Calculated properties

| formula | symmetry | case | functional | remark | result |
|---|---|---|---|---|---|
| Ca11AlSb9 | Iba2 | - | r2SCAN+rVV10 | - | energy separation between the two highest valence bands 0.00 eV |
| InGa6P4Sb3 | Cm, no. 8 | - | LDA | doubtful: it includes the strain energy of another functional's geometry | formation energy per atom -0.2 eV per atom |
| TaNbC2 | R-3m, no. 166 | - | r²SCAN | - | V/N 11 Å^3/atom |
| CsRb3K2Sb2 | P3m1, no. 156 | - | r2SCAN+rVV10 | - | ab-plane effective electron mass 0.20 m₀; electron effective mass along c 0.17 m₀ |
| Pr4N2Se3 | C2/c, no. 15 | - | r²SCAN | - | C46 9.4 GPa |
| sulphotsumoite (Bi3Te2S) | - | - | r2SCAN+SOC | The undoped crystal's own electrons and holes change the coefficient by 10 μV/K or more up to 10¹⁹ per cm³ at 300 K, up to 10²⁰ at 600 K and up to 10²⁰ at 900 K, and the second set's often at heavier doping and lower temperature too. Those values hang on the gap, and on giving electrons and holes the same relaxation time. r2SCAN usually makes a gap too narrow. HSE06 gives these bands a gap of 0.04 eV | intrinsic carrier concentration at room temperature 2e+19 cm⁻³; intrinsic carrier concentration at 600 K 8.5e+19 cm⁻³; intrinsic carrier concentration at 900 K 1.6e+20 cm⁻³ |
| YFeNiSi2 | I-4m2, no. 119 | - | r2SCAN+SOC | - | magnetic anisotropy constant K -0.38 MJ/m³; magnetocrystalline anisotropy energy -0.18 meV per magnetic atom |
| SnZn4Se5 | Imm2, no. 44 | (001) plane strained biaxially by -0.5% | DD-RSH-CAM | - | calculated energy gap 1.5 eV |